At the r2SCAN level, YbRhO3 [Cmcm] shows a sizes of spin moments (with spin-orbit coupling, Yb) of 0.74 μB.
According to HSE06, FrMnF3 [Pm-3m] has a calculated band gap of 5.8 eV.